Calculated properties

Compound & Space group & Functional & Result \\
\hline
GaNi2Y2 & Immm & r2SCAN & Y 4d orbital occupancy per atom 2.1; E_F-referenced center of mass of the occupied Y 4d partial DOS -2.22 eV; Ni 3d orbital occupancy per atom 8.9; E_F-referenced center of mass of the occupied Ni 3d partial DOS -1.96 eV; Ga 4s orbital occupancy per atom 1.2; E_F-referenced center of mass of the occupied Ga 4s partial DOS -6.90 eV \\
BeRbPO4 & Pna21 & r2SCAN & Rb 4p orbital occupancy per atom 6.0; mean energy of the filled rubidium 4p states measured from the valence band edge -8.57 eV; P 3p orbital occupancy per atom 1.1; mean energy of the filled phosphorus 3p states measured from the valence band edge -5.16 eV; O 2p orbital occupancy per atom 5.1; mean energy of the filled oxygen 2p states measured from the valence band edge -2.69 eV \\